formula & space group & method & share of Rashba's pattern in the conduction edge's spins in HSE06 [%] & valley splitting of the valence edge in HSE06 [meV] & excess of the least direct gap over the band gap with spin-orbit coupling in HSE06 [eV] \\
\hline
BiScS3 & Pnma & HSE06 with spin-orbit coupling & 0.00 & 0.000 & 0.20 \\